{"formula": "MgZnSeS", "sg": "P3m1, No. 156", "xc": "Boltzmann equation in r2SCAN", "relative coherence contribution to the lattice thermal conductivity at 300 K (BTE, r2SCAN) [%]": 0.40, "maximum-to-minimum directional phonon thermal conductivity ratio at 300 K from the r²SCAN functional": 1.4, "smallest principal value of the lattice thermal conductivity tensor at 300 K calculated with the r²SCAN functional [W/m·K]": 13.61, "mean phonon Γ/ω (r2SCAN, 300 K) [%]": 1.0, "average κL at 300 K (BTE, r2SCAN) [W/m·K]": 17.14}
{"formula": "GeAsTe3", "sg": "P21/m, No. 11", "xc": "Boltzmann equation in r2SCAN+rVV10", "relative coherence contribution to the lattice thermal conductivity at 300 K (BTE, r2SCAN) [%]": 25.38, "average frequency-normalised phonon linewidth at 300 K (Boltzmann transport, r2SCAN) [%]": 6.44}
{"formula": "Sr3P2 (strontium phosphide)", "sg": "I-42d, No. 122", "xc": "Boltzmann equation in r2SCAN+rVV10", "relative coherence contribution to the lattice thermal conductivity at 300 K (BTE, r2SCAN) [%]": 22.60, "ratio of maximum to minimum directional lattice thermal conductivity at 300 K from the Boltzmann transport equation with the r2SCAN functional": 1.04, "smallest principal value of the lattice thermal conductivity tensor at 300 K from the Boltzmann transport equation with r²SCAN [W/m·K]": 1.34, "average frequency-normalised phonon linewidth at 300 K (Boltzmann transport, r2SCAN) [%]": 2.69, "average κL at 300 K (BTE, r2SCAN) [W/m·K]": 1.35}
{"formula": "AgHg2AlTe4", "sg": "I-42m, No. 121", "xc": "Boltzmann equation in r2SCAN+rVV10", "relative coherence contribution to the lattice thermal conductivity at 300 K (BTE, r2SCAN) [%]": 18.00, "ratio of maximum to minimum directional lattice thermal conductivity at 300 K from the Boltzmann transport equation with the r2SCAN functional": 1.35, "smallest principal value of the lattice thermal conductivity tensor at 300 K from the Boltzmann transport equation with r²SCAN [W/m·K]": 0.44, "average frequency-normalised phonon linewidth at 300 K (Boltzmann transport, r2SCAN) [%]": 7.60, "average κL at 300 K (BTE, r2SCAN) [W/m·K]": 0.54}
{"formula": "CuGa3As2Te2", "sg": "P-4m2, No. 115", "xc": "Boltzmann equation in r2SCAN+rVV10", "relative coherence contribution to the lattice thermal conductivity at 300 K (BTE, r2SCAN) [%]": 0.48, "ratio of maximum to minimum directional lattice thermal conductivity at 300 K from the Boltzmann transport equation with the r2SCAN functional": 1.58, "smallest principal value of the lattice thermal conductivity tensor at 300 K from the Boltzmann transport equation with r²SCAN [W/m·K]": 9.88, "average frequency-normalised phonon linewidth at 300 K (Boltzmann transport, r2SCAN) [%]": 0.69, "direction-averaged lattice thermal conductivity κL at 300 K from dispersion-corrected r2SCAN [W/m·K]": 13.74}
{"formula": "InAlSe2", "sg": "I4/mcm, No. 140", "xc": "Boltzmann equation in r2SCAN", "relative coherence contribution to the lattice thermal conductivity at 300 K (BTE, r2SCAN) [%]": 7.98, "average frequency-normalised phonon linewidth at 300 K (Boltzmann transport, r2SCAN) [%]": 5.58}
{"formula": "Pb2TeO5", "sg": "C2/c, No. 15", "xc": "Boltzmann equation in r2SCAN", "relative coherence contribution to the lattice thermal conductivity at 300 K (BTE, r2SCAN) [%]": 25.87, "maximum-to-minimum directional phonon thermal conductivity ratio at 300 K from the r²SCAN functional": 1.89, "smallest principal value of the lattice thermal conductivity tensor at 300 K calculated with the r²SCAN functional [W/m·K]": 1.02, "mean phonon Γ/ω (r2SCAN, 300 K) [%]": 5.1, "average κL at 300 K (BTE, r2SCAN) [W/m·K]": 1.40}
{"formula": "HgCdTe2", "sg": "P3m1, No. 156", "xc": "Boltzmann equation in r2SCAN", "relative coherence contribution to the lattice thermal conductivity at 300 K (BTE, r2SCAN) [%]": 5.95, "ratio of maximum to minimum directional lattice thermal conductivity at 300 K from the Boltzmann transport equation with the r2SCAN functional": 1.10, "smallest principal value of the lattice thermal conductivity tensor at 300 K from the Boltzmann transport equation with r²SCAN [W/m·K]": 1.04, "average frequency-normalised phonon linewidth at 300 K (Boltzmann transport, r2SCAN) [%]": 5.93, "r2SCAN direction-averaged lattice thermal conductivity κL at 300 K [W/m·K]": 1.11}
{"formula": "Li2MgGeTe4", "sg": "I-4", "xc": "Boltzmann equation in r2SCAN+rVV10", "relative coherence contribution to the lattice thermal conductivity at 300 K (BTE, r2SCAN) [%]": 2.39, "ratio of maximum to minimum directional lattice thermal conductivity at 300 K from the Boltzmann transport equation with the r2SCAN functional": 1.11, "smallest principal value of the lattice thermal conductivity tensor at 300 K from the Boltzmann transport equation with r²SCAN [W/m·K]": 2.72, "average frequency-normalised phonon linewidth at 300 K (Boltzmann transport, r2SCAN) [%]": 2.01, "average κL at 300 K (BTE, r2SCAN) [W/m·K]": 2.82}
{"formula": "RbK3Hg4Sb4Te10Se2", "sg": "Pm, No. 6", "xc": "Boltzmann equation in r2SCAN", "relative coherence contribution to the lattice thermal conductivity at 300 K (BTE, r2SCAN) [%]": 30.00, "ratio of maximum to minimum directional lattice thermal conductivity at 300 K from the Boltzmann transport equation with the r2SCAN functional": 1.30, "smallest principal value of the lattice thermal conductivity tensor at 300 K from the Boltzmann transport equation with r²SCAN [W/m·K]": 0.23, "average frequency-normalised phonon linewidth at 300 K (Boltzmann transport, r2SCAN) [%]": 6.10, "r2SCAN direction-averaged lattice thermal conductivity κL at 300 K [W/m·K]": 0.27}
{"formula": "NaScTe2", "sg": "R-3m, No. 166", "xc": "Boltzmann equation in r2SCAN", "relative coherence contribution to the lattice thermal conductivity at 300 K (BTE, r2SCAN) [%]": 3.20, "ratio of maximum to minimum directional lattice thermal conductivity at 300 K from the Boltzmann transport equation with the r2SCAN functional": 2.36, "smallest principal value of the lattice thermal conductivity tensor at 300 K from the Boltzmann transport equation with r²SCAN [W/m·K]": 1.41, "average frequency-normalised phonon linewidth at 300 K (Boltzmann transport, r2SCAN) [%]": 3.01, "r2SCAN direction-averaged lattice thermal conductivity κL at 300 K [W/m·K]": 2.68}
{"formula": "AgCuCdSiTe4", "sg": "I-4, No. 82", "xc": "Boltzmann equation in r2SCAN+rVV10", "relative coherence contribution to the lattice thermal conductivity at 300 K (BTE, r2SCAN) [%]": 4.21, "r2SCAN+rVV10 anisotropy ratio (max/min) of the lattice thermal conductivity at 300 K": 1.18, "vdW-corrected r2SCAN phonon thermal conductivity κph in the direction of poorest heat conduction at 300 K [W/m·K]": 1.77, "average frequency-normalised phonon broadening at 300 K from r2SCAN including dispersion interactions [%]": 3.0, "average κL at 300 K (BTE, r2SCAN) [W/m·K]": 1.98}
{"formula": "SrGeOSe2", "sg": "P212121, No. 19", "xc": "Boltzmann equation in r2SCAN+rVV10", "relative coherence contribution to the lattice thermal conductivity at 300 K (BTE, r2SCAN) [%]": 17.65, "ratio of maximum to minimum directional lattice thermal conductivity at 300 K from the Boltzmann transport equation with the r2SCAN functional": 1.81, "smallest principal value of the lattice thermal conductivity tensor at 300 K from the Boltzmann transport equation with r²SCAN [W/m·K]": 0.69, "average frequency-normalised phonon linewidth at 300 K (Boltzmann transport, r2SCAN) [%]": 2.76, "average κL at 300 K (BTE, r2SCAN) [W/m·K]": 0.90}
{"formula": "AgCd2GaTe4", "sg": "I-42m, No. 121", "xc": "Boltzmann equation in r2SCAN+rVV10", "relative coherence contribution to the lattice thermal conductivity at 300 K (BTE, r2SCAN) [%]": 4.37, "ratio of maximum to minimum directional lattice thermal conductivity at 300 K from the Boltzmann transport equation with the r2SCAN functional": 1.05, "smallest principal value of the lattice thermal conductivity tensor at 300 K from the Boltzmann transport equation with r²SCAN [W/m·K]": 2.01, "average frequency-normalised phonon linewidth at 300 K (Boltzmann transport, r2SCAN) [%]": 3.02, "average κL at 300 K (BTE, r2SCAN) [W/m·K]": 2.05}
{"formula": "TlAcO3", "sg": "P21/m, No. 11", "xc": "Boltzmann equation in r2SCAN", "relative coherence contribution to the lattice thermal conductivity at 300 K (BTE, r2SCAN) [%]": 4.14, "ratio of maximum to minimum directional lattice thermal conductivity at 300 K from the Boltzmann transport equation with the r2SCAN functional": 1.55, "smallest principal value of the lattice thermal conductivity tensor at 300 K from the Boltzmann transport equation with r²SCAN [W/m·K]": 4.37, "average frequency-normalised phonon linewidth at 300 K (Boltzmann transport, r2SCAN) [%]": 3.04, "r2SCAN direction-averaged lattice thermal conductivity κL at 300 K [W/m·K]": 5.6}
{"formula": "BiCdO3", "sg": "R3", "xc": "Boltzmann equation in r2SCAN", "relative coherence contribution to the lattice thermal conductivity at 300 K (BTE, r2SCAN) [%]": 13.90, "ratio of maximum to minimum directional lattice thermal conductivity at 300 K from the Boltzmann transport equation with the r2SCAN functional": 1.36, "smallest principal value of the lattice thermal conductivity tensor at 300 K from the Boltzmann transport equation with r²SCAN [W/m·K]": 2.27, "average frequency-normalised phonon linewidth at 300 K (Boltzmann transport, r2SCAN) [%]": 4.76, "average κL at 300 K (BTE, r2SCAN) [W/m·K]": 2.82}